DFT results

1. bixbyite In2O3 (Ia-3, cubic), V_O–V_O complex: HSE06 Eb for (V_O–V_O)[4+] from V_O[2+] + V_O[2+] (isolated defects minus complex) -1.18 eV, Eb for (V_O–V_O)[2+] from V_O[+] + V_O[+] (isolated defects minus complex) 0.81 eV
2. diamond cubic Si (Fd-3m, cubic), As_Si–N_Si complex: HSE06 Eb for (As_Si–N_Si)[0] from As_Si[+] + N_Si[-] (isolated defects minus complex) 1.56 eV
3. C-type Y2O3, Al_Y–Si_Y complex: r²SCAN Eb for (Al_Y–Si_Y)[2+] from Al_Y[+] + Si_Y[+] (isolated defects minus complex) 0.77 eV, Eb for (Al_Y–Si_Y)[+] from Al_Y[0] + Si_Y[+] (isolated defects minus complex) 0.68 eV, Eb for (Al_Y–Si_Y)[-] from Al_Y[0] + Si_Y[-] (isolated defects minus complex) 0.42 eV
4. baddeleyite-type HfO2, Mg_Hf–H_i complex: PBE0 Eb for (Mg_Hf–H_i)[-] from Mg_Hf[2-] + H_i[+] (isolated defects minus complex) 1.08 eV, Eb for (Mg_Hf–H_i)[3-] from Mg_Hf[2-] + H_i[-] (isolated defects minus complex) -0.26 eV